First-principles data

r²SCAN predicts that Pt3Ag7 (space group C2/m, no. 12) has an electronic DOS at the Fermi energy of 0.32 per eV per atom.
r²SCAN predicts that TlSbO2 (space group Cc, no. 9) has an E_f of -1.2 eV atom⁻¹.
r²SCAN gives TaFeRuGe (space group F-43m, no. 216) a shear modulus G of 69.7 GPa, a tensile modulus of 189 GPa, a Poisson ratio of 0.36, a ρ_calc of 12.2 g cm⁻³, a hydrostatic bulk modulus of 223 GPa and an elastic anisotropy index Aᵁ of 0.78.
r²SCAN gives ZnSe (space group R3m) a K/μ of 2.19, a longitudinal speed of sound of 4.46 km s⁻¹, a speed of sound (transverse waves) of 2.38 km s⁻¹, a Debye sound velocity vD of 2.65 km s⁻¹, a Debye temperature θD of 279 K and a minimum phonon thermal conductivity of 0.64 W/mK. When ZnSe (F-43m) is measured, the longitudinal speed of sound is 4.37 km/s and the transverse speed of sound is 2.46 km/s. When ZnSe (cubic, F-43m) is measured, the Debye temperature is 270 K (single crystal).